DFT results

r2SCAN predicts that NiPt [P-1] has an elastic constant (C24) of -3.7 GPa, an elastic constant (C25) of 22.2 GPa, an elastic constant (C26) of 6.6 GPa, an elastic constant (C34) of -0.5 GPa, an elastic constant (C35) of -11.8 GPa and an elastic constant (C36) of 11.3 GPa. r2SCAN predicts that Rh2PdPt [P4mm] has an elastic constant (C11) of 402 GPa, an elastic constant (C12) of 160 GPa, an elastic constant (C13) of 199 GPa, an elastic constant (C33) of 335 GPa, an elastic constant (C44) of 118 GPa and an elastic constant (C66) of 87.9 GPa. r2SCAN gives Ti2Pt2GaAl [P-6m2] an elastic constant (C11) of 320 GPa, an elastic constant (C12) of 154 GPa, an elastic constant (C13) of 107 GPa, an elastic constant (C33) of 212 GPa and an elastic constant (C44) of 40.7 GPa. r2SCAN predicts that CaPt2InSi [P4/nmm] has an elastic constant (C11) of 145 GPa, an elastic constant (C12) of 83.4 GPa, an elastic constant (C13) of 109 GPa, an elastic constant (C33) of 180 GPa, an elastic constant (C44) of 36.9 GPa and an elastic constant (C66) of 18.0 GPa. r2SCAN+rVV10 predicts that Al3(PO4)2F3·7H2O [P-1] has an elastic constant (C11) of 105 GPa, an elastic constant (C12) of 29.1 GPa, an elastic constant (C13) of 48.1 GPa, an elastic constant (C22) of 77.2 GPa, an elastic constant (C23) of 35.7 GPa and an elastic constant (C33) of 141 GPa. r2SCAN predicts that Cr4AsP3 [Pmm2] has an elastic constant (C11) of 205 GPa, an elastic constant (C12) of 89.2 GPa, an elastic constant (C13) of 47.2 GPa, an elastic constant (C22) of 183 GPa, an elastic constant (C23) of 79.9 GPa and an elastic constant (C33) of 155 GPa. r2SCAN gives Sr2Rh2Zn3 [C2/m] an elastic constant (C46) of 0.7 GPa. r2SCAN predicts that BaAu2GaSi [P4/nmm] has an elastic constant (C11) of 125 GPa, an elastic constant (C12) of 44.6 GPa, an elastic constant (C13) of 65.9 GPa, an elastic constant (C33) of 110 GPa, an elastic constant (C44) of 45.0 GPa and an elastic constant (C66) of 25.1 GPa. r2SCAN gives YSc2Ni [Pnma] an elastic constant (C44) of 20.5 GPa, an elastic constant (C55) of 32.5 GPa and an elastic constant (C66) of 27.0 GPa. r2SCAN predicts that YIn(BO3)2 [R-3] has an elastic constant (C11) of 299 GPa, an elastic constant (C12) of 131 GPa, an elastic constant (C13) of 113 GPa, an elastic constant (C33) of 182 GPa, an elastic constant (C44) of 67.7 GPa and an elastic constant (C14) of 25.9 GPa. r2SCAN+rVV10 gives Sr3SbAs [P21/c] an elastic constant (C44) of 22.0 GPa, an elastic constant (C55) of 14.5 GPa, an elastic constant (C66) of 19.0 GPa, an elastic constant (C15) of -0.5 GPa, an elastic constant (C25) of -1.1 GPa and an elastic constant (C35) of -6.3 GPa. r2SCAN gives PdAlF6 [P-1] an elastic constant (C44) of 65.6 GPa, an elastic constant (C55) of 62.2 GPa, an elastic constant (C66) of 43.5 GPa, an elastic constant (C14) of 31.2 GPa, an elastic constant (C15) of -11.1 GPa and an elastic constant (C16) of 5.9 GPa. r2SCAN+rVV10 gives C20H44Li2N4 [P-1] an elastic constant (C44) of 5.8 GPa, an elastic constant (C55) of 5.2 GPa, an elastic constant (C66) of 5.6 GPa, an elastic constant (C14) of -1.4 GPa, an elastic constant (C15) of 1.2 GPa and an elastic constant (C16) of 2.4 GPa. r2SCAN+rVV10 gives CaYTeSe [R3m] an elastic constant (C11) of 108 GPa, an elastic constant (C12) of 29.0 GPa, an elastic constant (C13) of 44.0 GPa, an elastic constant (C33) of 94.9 GPa, an elastic constant (C44) of 52.1 GPa and an elastic constant (C14) of 19.9 GPa. r2SCAN gives YNiRh [Imma] an elastic constant (C11) of 216 GPa, an elastic constant (C12) of 98.3 GPa, an elastic constant (C13) of 132 GPa, an elastic constant (C22) of 235 GPa, an elastic constant (C23) of 111 GPa and an elastic constant (C33) of 196 GPa. r2SCAN+rVV10 gives BaHfSe3 [P-1] an elastic constant (C11) of 109 GPa, an elastic constant (C12) of 17.4 GPa, an elastic constant (C13) of 24.7 GPa, an elastic constant (C22) of 70.7 GPa, an elastic constant (C23) of 19.6 GPa and an elastic constant (C33) of 61.3 GPa. r2SCAN predicts that SrPd2S4 [P21/m] has an elastic constant (C11) of 80.6 GPa, an elastic constant (C12) of 46.5 GPa, an elastic constant (C13) of 47.9 GPa, an elastic constant (C22) of 95.9 GPa, an elastic constant (C23) of 36.8 GPa and an elastic constant (C33) of 71.6 GPa. r2SCAN gives NbW3Mo4 [Pmmm] an elastic constant (C44) of 165 GPa, an elastic constant (C55) of 109 GPa and an elastic constant (C66) of 112 GPa. r2SCAN gives MoMnIr6 [P4/mmm] an elastic constant (C11) of 630 GPa, an elastic constant (C12) of 112 GPa, an elastic constant (C13) of 222 GPa, an elastic constant (C33) of 541 GPa, an elastic constant (C44) of 259 GPa and an elastic constant (C66) of 143 GPa. r2SCAN predicts that V3CrFe2 [Cmmm] has an elastic constant (C11) of 228 GPa, an elastic constant (C12) of 46.6 GPa, an elastic constant (C13) of 39.2 GPa, an elastic constant (C22) of 231 GPa, an elastic constant (C23) of 40.2 GPa and an elastic constant (C33) of 224 GPa. r2SCAN predicts that Co3AlSi5 [C2/c] has an elastic constant (C46) of -0.8 GPa. r2SCAN predicts that Au5In2Sn2 [C2/m] has an elastic constant (C44) of 4.3 GPa, an elastic constant (C55) of 16.8 GPa, an elastic constant (C66) of 18.5 GPa, an elastic constant (C15) of -5.7 GPa, an elastic constant (C25) of 3.2 GPa and an elastic constant (C35) of 4.6 GPa. r2SCAN+rVV10 predicts that C11H21O2P [P-1] has an elastic constant (C44) of 6.0 GPa, an elastic constant (C55) of 4.3 GPa, an elastic constant (C66) of 5.2 GPa, an elastic constant (C14) of -2.0 GPa, an elastic constant (C15) of -0.1 GPa and an elastic constant (C16) of 1.0 GPa. r2SCAN+U gives CaMoO3 [P-1] an elastic constant (C11) of 264 GPa, an elastic constant (C12) of 158 GPa, an elastic constant (C13) of 99.1 GPa, an elastic constant (C22) of 301 GPa, an elastic constant (C23) of 99.7 GPa and an elastic constant (C33) of 311 GPa. r2SCAN gives Ni3Pt [C2/m] an elastic constant (C46) of 29.7 GPa. r2SCAN predicts that YHf2Zr3N6 [C2/m] has an elastic constant (C11) of 513 GPa, an elastic constant (C12) of 116 GPa, an elastic constant (C13) of 120 GPa, an elastic constant (C22) of 452 GPa, an elastic constant (C23) of 186 GPa and an elastic constant (C33) of 437 GPa. r2SCAN+rVV10 predicts that Pt3Bi4 [C2/m] has an elastic constant (C44) of 29.1 GPa, an elastic constant (C55) of 31.1 GPa, an elastic constant (C66) of 29.2 GPa, an elastic constant (C15) of -15.8 GPa, an elastic constant (C25) of 0.1 GPa and an elastic constant (C35) of 5.3 GPa. r2SCAN gives FeCo3P4 [Pm] an elastic constant (C44) of 139 GPa, an elastic constant (C55) of 151 GPa, an elastic constant (C66) of 131 GPa, an elastic constant (C15) of 0.5 GPa, an elastic constant (C25) of 3.4 GPa and an elastic constant (C35) of -0.8 GPa. r2SCAN gives CaMg3Pd2 [P6/mmm] an elastic constant (C11) of 86.7 GPa, an elastic constant (C12) of 34.6 GPa, an elastic constant (C13) of 47.4 GPa, an elastic constant (C33) of 124 GPa and an elastic constant (C44) of 35.9 GPa. r2SCAN+rVV10 gives SiTe2 [P21/c] an elastic constant (C44) of 14.9 GPa, an elastic constant (C55) of 1.8 GPa, an elastic constant (C66) of 13.2 GPa, an elastic constant (C15) of 0.7 GPa, an elastic constant (C25) of 0.6 GPa and an elastic constant (C35) of -1.4 GPa. r2SCAN predicts that YRh4B4 [P42/nmc] has an elastic constant (C11) of 436 GPa, an elastic constant (C12) of 145 GPa, an elastic constant (C13) of 152 GPa, an elastic constant (C33) of 420 GPa, an elastic constant (C44) of 73.8 GPa and an elastic constant (C66) of 98.5 GPa. r2SCAN+rVV10 gives CuGa2(SeO3)4 [P21/c] an elastic constant (C11) of 44.2 GPa, an elastic constant (C12) of 13.8 GPa, an elastic constant (C13) of 15.3 GPa, an elastic constant (C22) of 79.5 GPa, an elastic constant (C23) of 23.5 GPa and an elastic constant (C33) of 52.6 GPa.